Simulation summary

Calculations on Pd8Pt2Sn in C2/m with r2SCAN yield an elastic stiffness C46 of -4.1 GPa.
With r2SCAN, we obtain for Ta2SiC in P6_3/mmc an elastic stiffness C11 of 326 GPa, an elastic stiffness C12 of 162 GPa, an elastic stiffness C13 of 197 GPa, an elastic stiffness C33 of 386 GPa and an elastic stiffness C44 of 215 GPa.
Calculations on bøgvadite (Na2Ba2SrAl4F20) with r2SCAN yield an elastic stiffness C46 of 1.3 GPa.
With r2SCAN, we obtain for SrAlSiH in P3m1 an elastic stiffness C11 of 150 GPa, an elastic stiffness C12 of 39.7 GPa, an elastic stiffness C13 of 22.4 GPa, an elastic stiffness C33 of 71.9 GPa, an elastic stiffness C44 of 42.7 GPa and an elastic stiffness C14 of -15.2 GPa.
Calculations on Sn3PS4F3 in R3 with r2SCAN yield an elastic stiffness C15 of 0.2 GPa.
With r²SCAN+rVV10, we obtain for C6H17GeN3S3 in P-1 an elastic stiffness C24 of -3.0 GPa, an elastic stiffness C25 of 2.3 GPa, an elastic stiffness C26 of -1.8 GPa, an elastic stiffness C34 of -1.9 GPa, an elastic stiffness C35 of 9.0 GPa and an elastic stiffness C36 of -1.7 GPa.
Calculations on Ti5NbAl6 in Immm with r2SCAN yield an elastic stiffness C44 of 124 GPa, an elastic stiffness C55 of 89.6 GPa and an elastic stiffness C66 of 125 GPa.
With r2SCAN, we obtain for rubidium closo-dodecaborate in Fm-3 an elastic stiffness C11 of 19.4 GPa, an elastic stiffness C12 of 8.4 GPa and an elastic stiffness C44 of 6.5 GPa.
With r2SCAN, we obtain for BaHo2O4 in Pnma an elastic stiffness C11 of 201 GPa, an elastic stiffness C12 of 74.1 GPa, an elastic stiffness C13 of 83.7 GPa, an elastic stiffness C22 of 273 GPa, an elastic stiffness C23 of 90.5 GPa and an elastic stiffness C33 of 213 GPa.
Calculations on Cu3Au2Si in Cm with r2SCAN yield an elastic stiffness C11 of 215 GPa, an elastic stiffness C12 of 108 GPa, an elastic stiffness C13 of 109 GPa, an elastic stiffness C22 of 171 GPa, an elastic stiffness C23 of 148 GPa and an elastic stiffness C33 of 156 GPa.
Calculations on Ag5F in Cm with r2SCAN yield an elastic stiffness C44 of 13.4 GPa, an elastic stiffness C55 of 15.2 GPa, an elastic stiffness C66 of 19.6 GPa, an elastic stiffness C15 of 13.8 GPa, an elastic stiffness C25 of 0.2 GPa and an elastic stiffness C35 of 3.1 GPa.
Calculations on LuNi2Si2 in I4/mmm with r2SCAN yield an elastic stiffness C11 of 249 GPa, an elastic stiffness C12 of 76.4 GPa, an elastic stiffness C13 of 118 GPa, an elastic stiffness C33 of 255 GPa, an elastic stiffness C44 of 89.6 GPa and an elastic stiffness C66 of 57.2 GPa.
With r²SCAN+rVV10, we obtain for BaSeS3 in P2_1/m an elastic stiffness C46 of -5.3 GPa.